Computed values

According to r2SCAN + SOC, ZnBaF$_{6}$ in R$\bar{3}$m, No. 166 has a magnetic anisotropy constant K of -0.012 MJ/m³ and a magnetic anisotropy energy (MAE) of -0.0087 meV per magnetic atom.

At the r2SCAN + SOC level, FeLaC$_{2}$ in Cc, No. 9 shows a magnetic anisotropy constant K of 0.18 MJ/m³ and a magnetic anisotropy energy (MAE) of 0.064 meV per magnetic atom.

According to r2SCAN + SOC, Pt$_{2}$Ni$_{5}$Fe$_{2}$ in C2/m, No. 12 has a magnetic anisotropy constant K of 1.77 MJ/m³, a magnetic anisotropy energy (MAE) of 0.17 meV per magnetic atom, a magnetic anisotropy field H$_{K}$ of 4.0 T, a κ (magnetic hardness) of 1.33, an upper limit of the energy product of 251 kJ/m³ and a spin part of the magnetisation of 1.12 T.

According to r2SCAN + SOC, IrBa$_{2}$O$_{4}$ in P4/mmm, No. 123 has a magnetic anisotropy constant K of 19.5 MJ/m³ and a magnetic anisotropy energy (MAE) of 16 meV per magnetic atom.

At the r2SCAN + SOC level, RuNiFeV in Pmmm, No. 47 shows a magnetic anisotropy constant K of 1.04 MJ/m³, a magnetic anisotropy energy (MAE) of 0.16 meV per magnetic atom, a magnetic anisotropy field H$_{K}$ of 4.5 T, a κ (magnetic hardness) of 1.97, an upper limit of the energy product of 66 kJ/m³ and a spin part of the magnetisation of 0.58 T.

At the r2SCAN + SOC level, ScZr3Fe8 in R3m shows a magnetic anisotropy constant K of 0.060 MJ/m³, a magnetic anisotropy energy (MAE) of 0.0083 meV per magnetic atom, a magnetic anisotropy field H$_{K}$ of 0.16 T, a κ (magnetic hardness) of 0.30, an upper limit of the energy product of 98 kJ/m³ and a spin part of the magnetisation of 0.92 T.

At the r2SCAN + SOC level, InBa$_{2}$F$_{8}$ in C2/m, No. 12 shows a magnetic anisotropy constant K of 0.029 MJ/m³, a magnetic anisotropy energy (MAE) of 0.015 meV per magnetic atom and a spin part of the magnetisation of 0.07 T.

According to r2SCAN + SOC, InZn$_{2}$Rh$_{4}$Fe in P4/mmm, No. 123 has a magnetic anisotropy constant K of -0.66 MJ/m³, a magnetic anisotropy energy (MAE) of -0.46 meV per magnetic atom and a spin part of the magnetisation of 0.48 T.

At the r2SCAN + SOC level, AlCr$_{2}$V$_{3}$ in P4/mmm, No. 123 shows a magnetic anisotropy constant K of -0.54 MJ/m³ and a magnetic anisotropy energy (MAE) of -0.054 meV per magnetic atom.

According to r2SCAN + SOC, CuPd$_{6}$Rh in P4/mmm, No. 123 has a magnetic anisotropy constant K of 0.80 MJ/m³, a magnetic anisotropy energy (MAE) of 0.58 meV per magnetic atom, a magnetic anisotropy field H$_{K}$ of 5.6 T, a κ (magnetic hardness) of 2.80, an upper limit of the energy product of 25 kJ/m³ and a spin part of the magnetisation of 0.36 T.

At the r2SCAN + SOC level, Ga$_{2}$Ir$_{2}$Co$_{2}$FeTi in P$\bar{4}$m2, No. 115 shows a magnetic anisotropy constant K of -2.25 MJ/m³, a magnetic anisotropy energy (MAE) of -0.49 meV per magnetic atom and a spin part of the magnetisation of 0.66 T.

At the r2SCAN + SOC level, FeMo$_{2}$W in Cmmm, No. 65 shows a magnetic anisotropy constant K of 2.19 MJ/m³ and a magnetic anisotropy energy (MAE) of 0.81 meV per magnetic atom.

According to r2SCAN + SOC, Al$_{5}$Mn in I4/mcm, No. 140 has a magnetic anisotropy constant K of -0.042 MJ/m³ and a magnetic anisotropy energy (MAE) of -0.026 meV per magnetic atom.

At the r2SCAN + SOC level, Fe$_{3}$Mo$_{2}$Ge in R$\bar{3}$m, No. 166 shows a magnetic anisotropy constant K of -2.91 MJ/m³, a magnetic anisotropy energy (MAE) of -0.48 meV per magnetic atom and a spin part of the magnetisation of 1.14 T.

At the r2SCAN + SOC level, 1T-VSeS shows a magnetic anisotropy constant K of -0.99 MJ/m³, a magnetic anisotropy energy (MAE) of -0.35 meV per magnetic atom and a spin part of the magnetisation of 0.21 T.

According to r2SCAN + SOC, AlCr3VTe8 in R3m has a magnetic anisotropy constant K of 2.03 MJ/m³, a magnetic anisotropy energy (MAE) of 1.1 meV per magnetic atom, a magnetic anisotropy field H$_{K}$ of 15 T, a κ (magnetic hardness) of 4.78, an upper limit of the energy product of 22 kJ/m³ and a spin part of the magnetisation of 0.33 T.

At the r2SCAN + SOC level, Ti6Fe5Ir in Immm shows a magnetic anisotropy constant K of 0.42 MJ/m³, a magnetic anisotropy energy (MAE) of 0.085 meV per magnetic atom and a spin part of the magnetisation of 0.09 T.

At the r2SCAN + SOC level, Ga$_{3}$Ir$_{4}$Co in I4/mmm, No. 139 shows a magnetic anisotropy constant K of -5.07 MJ/m³, a magnetic anisotropy energy (MAE) of -3.4 meV per magnetic atom and a spin part of the magnetisation of 0.26 T.

At the r2SCAN + SOC level, GaZnCo$_{2}$ in P4/mmm, No. 123 shows a magnetic anisotropy constant K of 2.24 MJ/m³ and a magnetic anisotropy energy (MAE) of 0.33 meV per magnetic atom.

According to r2SCAN + SOC, Pt$_{2}$MnMg in P4/mmm, No. 123 has a magnetic anisotropy constant K of -1.01 MJ/m³ and a magnetic anisotropy energy (MAE) of -0.38 meV per magnetic atom.

At the r2SCAN + SOC level, RbK2Mn2F7 in I4/mmm shows a magnetic anisotropy constant K of 0.032 MJ/m³ and a magnetic anisotropy energy (MAE) of 0.019 meV per magnetic atom.

According to r2SCAN + SOC, VNbHf in Imma, No. 74 has a magnetic anisotropy constant K of 1.54 MJ/m³ and a magnetic anisotropy energy (MAE) of 0.53 meV per magnetic atom.

At the r2SCAN + SOC level, SrFeAlO4 in I-4 shows a magnetic anisotropy constant K of 0.055 MJ/m³ and a magnetic anisotropy energy (MAE) of 0.036 meV per magnetic atom.

According to r2SCAN + SOC, ScFePt6 in P4/mmm has a magnetic anisotropy constant K of -2.16 MJ/m³, a magnetic anisotropy energy (MAE) of -1.6 meV per magnetic atom and a spin part of the magnetisation of 0.48 T.

At the r2SCAN + SOC level, RuRbCl$_{6}$ in R$\bar{3}$m, No. 166 shows a magnetic anisotropy constant K of 0.32 MJ/m³ and a magnetic anisotropy energy (MAE) of 0.43 meV per magnetic atom.

At the r2SCAN + SOC level, SnZnRuCo in F$\bar{4}$3m, No. 216 shows a magnetic anisotropy constant K of 0.24 MJ/m³ and a magnetic anisotropy energy (MAE) of 0.086 meV per magnetic atom.

At the r2SCAN + SOC level, Re$_{2}$Cs$_{3}$OCl$_{10}$ in I4/mmm, No. 139 shows a magnetic anisotropy constant K of 4.67 MJ/m³ and a magnetic anisotropy energy (MAE) of 6.9 meV per magnetic atom.

At the r2SCAN + SOC level, Sc2Ni9Zn in P4/mmm shows a magnetic anisotropy constant K of 0.10 MJ/m³, a magnetic anisotropy energy (MAE) of 0.010 meV per magnetic atom, a magnetic anisotropy field H$_{K}$ of 1.2 T, a κ (magnetic hardness) of 1.65, an upper limit of the energy product of 9 kJ/m³ and a spin part of the magnetisation of 0.22 T.

At the r2SCAN + SOC level, V2IrPd in P4/mmm shows a magnetic anisotropy constant K of 0.79 MJ/m³ and a magnetic anisotropy energy (MAE) of 0.14 meV per magnetic atom.

At the r2SCAN + SOC level, Mn$_{3}$WSc$_{2}$ in C2/m, No. 12 shows a magnetic anisotropy constant K of 4.76 MJ/m³ and a magnetic anisotropy energy (MAE) of 1.0 meV per magnetic atom.

At the r2SCAN + SOC level, CrSeBr in P3m1, No. 156 shows a magnetic anisotropy constant K of -0.30 MJ/m³, a magnetic anisotropy energy (MAE) of -0.13 meV per magnetic atom and a spin part of the magnetisation of 0.50 T.

According to r2SCAN + SOC, Ta3Fe2Ru in P4/mmm has a magnetic anisotropy constant K of 4.40 MJ/m³, a magnetic anisotropy energy (MAE) of 1.2 meV per magnetic atom, a magnetic anisotropy field H$_{K}$ of 33 T, a κ (magnetic hardness) of 6.92, an upper limit of the energy product of 23 kJ/m³ and a spin part of the magnetisation of 0.34 T.